tetragonal CuSrO2 by DFT (r2SCAN) => elastic stiffness C11 271 GPa, elastic stiffness C12 130 GPa, elastic stiffness C13 48.3 GPa, elastic stiffness C33 181 GPa, elastic stiffness C44 55.2 GPa, elastic stiffness C66 114 GPa